r²SCAN fit to orders predicts that Y₈MnFe₄Sc₂GaO₂₄ (space group Cc) (transition: Néel) has a MFA antiferromagnetic transition temperature T_N by energy-mapping analysis of 671 K, a Curie-Weiss temperature from energy mapping of -712 K, a magnon bandwidth from energy mapping of 96 meV and a spin-wave velocity vsw from exchange constants fitted to different magnetic orders of 22.1 km/s.